r2SCAN+rVV10 predicts that C15 TiCr2 has a total magnetic moment per formula unit of 0.00 μB. r²SCAN gives HeTi8O16 [Cm] a total magnetic moment per formula unit of 0.00 μB. PBE+U predicts that CuPtCrF6 [P-31c, #163] (remark: another spin order may be lower) has a total magnetic moment per formula unit of 5.00 μB. r2SCAN+rVV10 predicts that Bi3O4 [P1] has a total magnetic moment per formula unit of 0.03 μB. r²SCAN gives LiBa4Ge2ON5 [P1, #1] a total magnetic moment per formula unit of 0.00 μB. HSEsol gives YNbN2 [P6_3/mmc, #194] a total magnetic moment per formula unit of 0.00 μB. HSE gives Ca4IrO6 [R-3c, #167] (remark: the magnetic order is undecided) a total magnetic moment per formula unit of 1.00 μB. r²SCAN gives La2MnPtO6 [P2_1/c, #14] a total magnetic moment per formula unit of 0.00 μB. r²SCAN gives Fe3Co10Ni [P3m1] (remark: another spin order may be lower) a total magnetic moment per formula unit of 25.76 μB. DFT-LDA predicts that MnCoTiSi2 [I-4m2, #119] (remark: another spin order may be lower) has a total magnetic moment per formula unit of 2.11 μB. r²SCAN predicts that Zr6Co5Cu [Immm] has a total magnetic moment per formula unit of 4.36 μB. r²SCAN gives MnAlSi [I4mm, #107] a total magnetic moment per formula unit of 0.00 μB. r²SCAN gives Hf5In3 [P6_3/mcm, #193] a total magnetic moment per formula unit of 0.00 μB. r2SCAN+rVV10 gives InAlBi2 [R-3m, #166] a total magnetic moment per formula unit of 0.00 μB. r²SCAN gives Co4PtSi5 [P4/m] (remark: another spin order may be lower) a total magnetic moment per formula unit of 2.54 μB. r²SCAN predicts that SnNbS2 [P-6m2, #187] has a total magnetic moment per formula unit of 0.00 μB. r2SCAN+rVV10 predicts that Pt3Tl2Sb [P6/mmm, #191] has a total magnetic moment per formula unit of 0.00 μB. GGA-PBEsol predicts that Mn4Co8Al2SnSi [C2/m] (remark: another spin order may be lower) has a total magnetic moment per formula unit of 18.01 μB. r²SCAN gives K4Cu3Zn4Ge3As13 [R3, #146] a total magnetic moment per formula unit of 0.00 μB. PW91 gives gupeiite (triiron silicide) a total magnetic moment per formula unit of 5.00 μB. r2SCAN+rVV10 predicts that TaOBr2 [Pmmn, #59] has a total magnetic moment per formula unit of 0.00 μB. HSE gives Fe9Al2In [P-3m1] (remark: another spin order may be lower) a total magnetic moment per formula unit of 25.74 μB. r2SCAN+U gives Ruddlesden-Popper Sr3Cr2O7 a total magnetic moment per formula unit of 0.00 μB. r²SCAN gives VBO4 [I41/amd] a total magnetic moment per formula unit of 0.00 μB.